Simulation summary

Within DFT-r2SCAN, β1-Cu3Al (#225) (+1.5% isotropic strain within the (110) plane) is found to have a volume per atom of 12.3 A^3/atom.
the ZnO (0001)/AuGa2 interface was studied in DFT-r2SCAN, where its energy per unit interface area equals 0.28 J/m^2.
Within DFT-PBEsol, a (110)-oriented Ti3FeIr2 surface (#123) (film thickness 4.1 Å) is found to have a workfunction of 4.23 eV.
Within MS0, HfSeTe (#11) is found to have a density of states within about 0.2 eV of the Fermi energy of 0.087 states/eV per atom.